Calculations on LaAgSe2 [Cc] with r²SCAN+rVV10 shifted to the HSE06 gap yield a principal refractive index at 589 nm (53° from a) of 2.84, a n at 589 nm along the indicatrix axis 19° from the crystallographic c axis of 2.95 and a refractive index n$_{b}$ at 589 nm of 2.96.

With r²SCAN+rVV10 shifted to the HSE06 gap, we obtain for Br$_{4}$K$_{2}$Pd [No. 123] a refractive index at 589 nm (E ⊥ c) of 2.00 and a refractive index at 589 nm for light polarized along c of 1.67.

Calculations on CsF$_{6}$W [No. 15] with r²SCAN+U shifted to the HSE06 gap yield a refractive index n$_{b}$ at 589 nm of 1.55, a principal refractive index at 589 nm (22° from a) of 1.57 and a n at 589 nm along the indicatrix axis 13° from the crystallographic c axis of 1.57.

Calculations on LaLiOSe [No. 129] with r²SCAN shifted to the HSE06 gap yield a refractive index at 589 nm (E ⊥ c) of 2.36 and a refractive index at 589 nm for light polarized along c of 2.29.

Calculations on RbH2I [Pmmn] with r²SCAN+rVV10 shifted to the HSE06 gap yield an index of refraction for a-polarized light (589 nm) of 1.69, a refractive index n$_{b}$ at 589 nm of 1.75 and a refractive index at 589 nm for light polarized along c of 1.71.

Calculations on BiPuRb$_{2}$S$_{4}$ [No. 10] with r²SCAN+rVV10 shifted to the HSE06 gap yield a refractive index at 589 nm normal to the ab plane of 2.27, an index of refraction for a-polarized light (589 nm) of 2.47 and a refractive index n$_{b}$ at 589 nm of 2.52.

With r²SCAN shifted to the HSE06 gap, we obtain for K$_{4}$O$_{5}$S$_{2}$V$_{2}$ [No. 12] a refractive index (589 nm, nearly ⊥ ab plane) of 1.86, a refractive index n$_{b}$ at 589 nm of 1.92 and a principal refractive index at 589 nm (8° from a) of 2.26.

Calculations on KLaSiTe$_{4}$ [No. 4] with r²SCAN+rVV10 shifted to the HSE06 gap yield a refractive index at 589 nm normal to the ab plane of 2.79, an index of refraction for a-polarized light (589 nm) of 3.08 and a refractive index n$_{b}$ at 589 nm of 3.13.